Computed values

crystal & symmetry & system & theory & result \\
\hline
Sn3O4 & Pbam & electrons & r2SCAN + spin-orbit coupling & Seebeck coefficient at 300 K and a carrier concentration of 1e+18 cm⁻³ -585 uV/K; Seebeck coefficient at 300 K and a carrier concentration of 1e+19 cm⁻³ -390 uV/K; Seebeck coefficient at 300 K and a carrier concentration of 1e+20 cm⁻³ -215 uV/K; Seebeck coefficient at 300 K and a carrier concentration of 1e+21 cm⁻³ -61 uV/K \\
Bi$_3$Pd$_{12}$Te & P4/mmm & - & r2SCAN meta-GGA & mean atoms-in-molecules (AIM) basin volume for Pd 16.5 Å3; mean atoms-in-molecules (AIM) basin volume for Bi 18.7 Å3; mean atoms-in-molecules (AIM) basin volume for Te 20.5 Å3 \\
calcium disulfide & I4/mcm & - & r2SCAN meta-GGA & mean atomic volume 21.0 A^3/atom \\
PdS$_6$Ti$_2$ & P$\bar{1}$ & 2D form, 3 layers & rVV10 & cleavage energy E$_{cl}$ 0.47 J/m^2 \\
YNi3Au2 & P6/mmm & on the lattice of YNi3Cu2 & DFT (PBEsol) & total magnetic moment per atom 0.00 μB/atom \\
Al$_2$Fe$_2$IrRhTi$_2$ & P$\bar{4}$m2 & - & r2SCAN meta-GGA & linear pressure coefficient of E$_g$ 2.2 meV/GPa; theoretical change in band gap per unit volumetric strain -0.48 eV; theoretical dE_g^dir/d ln V -0.49 eV; bulk modulus −V(∂P/∂V) 221 GPa \\
ordered Sn$_{0.25}$Ge$_{0.75}$ & P$\bar{4}$m2 & +1% biaxial strain in the (001) plane, other dimensions held & GFN1-xTB (tight binding) & strain energy 2.445 meV/atom; mean in-plane stress σ$_∥$ (positive = tensile) 1.444 GPa \\
Ti6TeS & Pm & - & MS1 & D(E) averaged from about 0.4 eV below to about 0.4 eV above E$_F$ 0.803 states/eV per atom \\
Ba$_3$S$_2$Se$_5$Th & Imm2 & Br$_\text{S}$, in the growth that favours it most & r2SCAN+rVV10 with HSE06 band edges & E$_{form}$ at the VBM (q = +1) 0.13 eV; E$_{form}$ at the VBM (q = 0) 0.95 eV; E$_{form}$ at the VBM (q = -1) 1.82 eV \\
AlBe$_2$Cl$_8$Ge$_4$LiS$_8$ & C2 & - & r2SCAN meta-GGA & LTC in the direction of easiest heat flow at 300 K from the phonon Boltzmann equation at the r2SCAN level 0.71 W/m-K \\
Cl$_8$NiTl$_2$ & C2/m & - & r2SCAN+U+rVV10 & hull distance 15 meV/atom; ρ$_{calc}$ 4.44 g/cm^3; formation enthalpy with spin-orbit coupling -0.874 eV/atom \\
CrPd & Pnma & - & r2SCAN meta-GGA & Cr 3d PDOS per atom integrated over occupied states 4.9; normalized first moment of the occupied Cr 3d projected density of states about E$_F$ -1.77 eV; Pd 4d PDOS per atom integrated over occupied states 9.3; normalized first moment of the occupied Pd 4d projected density of states about E$_F$ -3.23 eV \\